{"compound": "Y₂Ag", "space_group": "No. 189", "system": "at 4 GPa", "method": "LAK", "calculated band gap [eV]": 0.00}
{"compound": "MgYAuGa", "space_group": "No. 216", "system": "+2% uniaxial strain along [110], other dimensions held", "method": "HSE06 hybrid DFT", "calculated band gap [eV]": 0.00}
{"compound": "Ti₅As₃", "space_group": "No. 193", "method": "r2SCAN meta-GGA", "calculated band gap [eV]": 0.00}
{"compound": "Pt2AgS4", "space_group": "P2/m", "method": "r2SCAN meta-GGA", "calculated band gap [eV]": 0.43}
{"compound": "Y₂TaPt₉", "space_group": "No. 123", "method": "r2SCAN meta-GGA", "calculated band gap [eV]": 0.00}
{"compound": "C₄H₁₀CuN₂O₄", "space_group": "No. 12", "method": "HSE06 hybrid DFT", "calculated band gap [eV]": 4.13}
{"compound": "CsK₂H₂F", "space_group": "No. 71", "method": "M06-2X", "calculated band gap [eV]": 5.88}
{"compound": "KNaRhF₆", "space_group": "No. 149", "method": "r2SCAN meta-GGA", "calculated band gap [eV]": 0.56}
{"compound": "Rb₂CaMgAs₂", "space_group": "No. 115", "method": "HSE06 hybrid DFT", "calculated band gap [eV]": 1.77}
{"compound": "Rb₂Li₂CaBr₆", "space_group": "No. 12", "method": "HSE06 hybrid DFT", "calculated band gap [eV]": 5.44}
{"compound": "Cu₃As", "space_group": "No. 59", "method": "HSE06 hybrid DFT", "calculated band gap [eV]": 0.00}
{"compound": "cubic ZrP₂O₇", "space_group": "No. 205", "method": "HSE06 hybrid DFT", "calculated band gap [eV]": 6.50}
{"compound": "Na₂LiNpS₄", "space_group": "No. 10", "method": "HSE06 hybrid DFT", "calculated band gap [eV]": 1.76}
{"compound": "LiRhF₆", "space_group": "No. 148", "method": "HSE06 hybrid DFT", "calculated band gap [eV]": 1.95}
{"compound": "V₃Mo₂", "space_group": "No. 166", "system": "-2.25% uniaxial strain along [0001]", "method": "r2SCAN meta-GGA", "calculated band gap [eV]": 0.00}
{"compound": "C₆H₆N₄NiS₂", "space_group": "No. 19", "method": "HSE06 hybrid DFT", "calculated band gap [eV]": 3.83}
{"compound": "CsCeCdS₃", "space_group": "No. 63", "method": "r2SCAN+rVV10", "calculated band gap [eV]": 1.08}
{"compound": "V0.625Ti0.375O2", "space_group": "Pmma", "system": "random alloy", "method": "HSE06 hybrid DFT", "remark": "The cell didn't keep the structure that is given, since the atoms of one kind of site moved 0.15 Å together, so its values are those of a distorted form", "calculated band gap [eV]": 2.10}
{"compound": "Li₂PdAg₂", "space_group": "No. 166", "method": "rev-vdW-DF2", "calculated band gap [eV]": 0.00}
{"compound": "VCrAl", "space_group": "No. 107", "method": "HSE06 hybrid DFT", "calculated band gap [eV]": 0.86}
{"compound": "Hf₂TiN", "space_group": "No. 71", "method": "DFT (PBEsol)", "calculated band gap [eV]": 0.00}
{"compound": "C₁₀H₆O₆", "space_group": "No. 15", "system": "at 6 GPa", "method": "DD-PBE0", "calculated band gap [eV]": 3.99}
{"compound": "CuMgVO₄", "space_group": "No. 63", "method": "r2SCAN0", "calculated band gap [eV]": 3.73}
{"compound": "TiBrCl", "space_group": "Pmn21", "method": "HSE06 hybrid DFT", "calculated band gap [eV]": 2.63}
{"compound": "Ba₂Sr₂AsPH₂", "space_group": "No. 4", "method": "DD-RSH-CAM with spin-orbit coupling", "calculated band gap [eV]": 2.21}
{"compound": "Eu₂TiF₈", "space_group": "No. 12", "method": "HSE06 hybrid DFT", "calculated band gap [eV]": 0.16}
{"compound": "Sn(NH₃)BrCl", "space_group": "No. 1", "method": "rev-vdW-DF2", "calculated band gap [eV]": 2.89}
{"compound": "InAl₃Sb₄", "space_group": "No. 215", "method": "DD-RSH-CAM with spin-orbit coupling", "calculated band gap [eV]": 1.32}
{"compound": "Sc₆C₂O₃N", "space_group": "No. 12", "method": "r2SCAN meta-GGA", "calculated band gap [eV]": 0.00}
{"compound": "CaAs₂", "space_group": "No. 63", "method": "HSE06 hybrid DFT", "calculated band gap [eV]": 0.00}
{"compound": "Ni₅Ag", "space_group": "No. 123", "system": "on the lattice of Ni5Cu", "method": "r2SCAN meta-GGA", "calculated band gap [eV]": 0.00}
{"compound": "SrPd4Ag8", "space_group": "I4/mmm", "method": "r2SCAN meta-GGA", "calculated band gap [eV]": 0.00}